Calculated properties

compound & space group & functional & result \\
\hline
orthorhombic ordered Mg$_{0.25}$Zn$_{0.75}$O & Amm2, orthorhombic & WC & volume of the conventional unit cell 197.6 Å³; number of atoms in the cell 16 \\
orthorhombic Mg$_{3}$O$_{2}$Se & Immm, orthorhombic & r²SCAN+D3(BJ) & volume of the unit cell (Z = 2) 155.2 Å³; volume per atom 12.93 Å³ \\